Within PET-MAD-S 1.6 (machine-learned potential), CaZn₂P₂ (P3̄m1) is found to have a unit-cell volume of 95.19 Å³ and a number of formula units Z of 1. AuGaSSe (I2₁2₁2₁) was studied in HISS, where its unit-cell volume (16 atoms) equals 359.7 Å³. Within r²SCAN, Au6In (P4/mmm) is found to have a unit-cell volume (7 atoms) of 135.7 Å³. CSi₂Ge₃ (Imm2) was studied in r²SCAN, where its unit-cell volume equals 214.5 Å³, its number of atoms in the cell equals 12 and its volume per atom equals 17.87 Å³. Ni₃Pd₃Sn₂ (Pm) was studied in r²SCAN, where its unit-cell volume (Z = 1) equals 114.9 Å³ and its volume per atom equals 14.36 Å³. Y₆AlC₂Pb (P4/mmm) was studied in LDA, where its unit-cell volume (10 atoms) equals 221.6 Å³ and its volume per atom equals 22.16 Å³. NaO₂Cl (Cmcm) was studied in PBEsol, where its unit-cell volume equals 241.4 Å³ and its number of formula units Z equals 4. NiPtGeO₆ (Cm) was studied in r²SCAN+rVV10, where its unit-cell volume (Z = 2) equals 193.6 Å³ and its volume per atom equals 10.75 Å³. Hf₂PtS₂Se₄ (Cm) was studied in rev-vdW-DF2, where its unit-cell volume equals 413.3 Å³ and its number of atoms in the cell equals 18. ZnBrCl (Pna2₁) was studied in r²SCAN, where its unit-cell volume equals 339.2 Å³ and its number of atoms in the cell equals 12. Cu₃SbS₄ (P4̄3m) was studied in PBEsol, where its unit-cell volume (8 atoms) equals 151.7 Å³. Within MACE-MPA-0 (machine-learned potential), ScMo₂AlIn₃ (Fmm2) is found to have a unit-cell volume of 541.0 Å³ and a number of atoms in the cell of 28. La4PdRh3 (Cm) was studied in MACE-MPA-0 (machine-learned potential), where its unit-cell volume equals 391.6 Å³, its number of atoms in the cell equals 16 and its volume per atom equals 24.47 Å³. zinc-blende cadmium telluride (F4̄3m) was studied in PBE, where its unit-cell volume (8 atoms) equals 290.0 Å³ and its volume per atom equals 36.25 Å³. Ge₂Si (P3m1) was studied in rev-vdW-DF2, where its unit-cell volume equals 135.8 Å³ and its number of atoms in the cell equals 6. Within r²SCAN+rVV10, NbS₂Br₂ (P1̄) is found to have a unit-cell volume (10 atoms) of 244.6 Å³. CsNiCuH6 (P312) was studied in r²SCAN, where its unit-cell volume equals 108.9 Å³ and its number of formula units Z equals 1. Within r²SCAN, RuTi₂NbN₄ (R3m) is found to have a unit-cell volume (hexagonal axes, Z = 3) of 240.2 Å³ and a volume per atom of 10.01 Å³. Within MACE-MPA-0+D3(BJ) (machine-learned potential), C2H2N2S (Pnma) is found to have a unit-cell volume of 365.0 Å³ and a number of atoms in the cell of 28. ordered ZnSe₀.₈Te₀.₂ (I4̄m2) was studied in r²SCAN, where its unit-cell volume equals 476.8 Å³, its number of atoms in the cell equals 20 and its volume per atom equals 23.84 Å³. Within PBE, Pa₃Ir (Pm3̄m) is found to have a unit-cell volume of 90.28 Å³ and a number of atoms in the cell of 4. Within PBE+U, 1T-vanadium diselenide is found to have a unit-cell volume (3 atoms) of 73.05 Å³. K₂CuAuC₄ (P4/mmm) was studied in PBEsol, where its unit-cell volume (Z = 1) equals 178.4 Å³. W₄S₇Te (P3m1) was studied in GFN1-xTB (tight binding), where its unit-cell volume equals 207.1 Å³, its number of formula units Z equals 1 and its volume per atom equals 17.26 Å³. Ti₃VO₈ (C222) was studied in r²SCAN, where its unit-cell volume (24 atoms) equals 271.4 Å³. Within r²SCAN+rVV10, barium zirconate (BaZrO₃) (P6₃/mmc) is found to have a unit-cell volume (30 atoms) of 459.3 Å³. BeHg₃Te₃S (R3m) was studied in HSE06, where its unit-cell volume (hexagonal axes, 24 atoms) equals 701.6 Å³ and its volume per atom equals 29.23 Å³. Within PET-OMat-S (machine-learned potential), La2CoIn8 (P4/mmm) is found to have a unit-cell volume of 278.3 Å³ and a number of formula units Z of 1. Within PBEsol+D3(BJ), ordered Mg₀.₅Hg₀.₅Te (I4̄2d) is found to have a unit-cell volume (16 atoms) of 530.4 Å³. Within MACE-MPA-0 (machine-learned potential), K₂AgAsSeS₃ (Cm) is found to have a unit-cell volume of 463.3 Å³, a number of formula units Z of 2 and a volume per atom of 28.96 Å³. Ti₅Se₄ (I4/m) was studied in r²SCAN, where its unit-cell volume equals 332.3 Å³, its number of atoms in the cell equals 18 and its volume per atom equals 18.46 Å³. ordered Ge₁.₅Si₁.₅N₄ (Imm2) was studied in LDA, where its unit-cell volume equals 250.6 Å³, its number of atoms in the cell equals 28 and its volume per atom equals 8.949 Å³.